We ran r2SCAN on Rh₂Sr₃O₆ [R3̄c] (evaluated at temperature T = 300 K) and found that its cubic forces at classical thermal displacements percent of harmonic is 16, its four phonon percent of heat carrying phonons scattering is 4 and its tunnelling percent of conductivity is 10.